DFT results

β-CdC2O4, 300 K
functional: r2SCAN
phonon frequency below which 50% of the heat is carried for a grain size of 100 nm: 61 1/cm
phonon frequency below which 90% of the heat is carried for a grain size of 100 nm: 138 1/cm

NaMnCrF6 in P321, trigonal, 600 K
functional: r2SCAN+U
phonon frequency below which 50% of the heat is carried for a grain size of 100 nm: 45 1/cm
phonon frequency below which 90% of the heat is carried for a grain size of 100 nm: 158 1/cm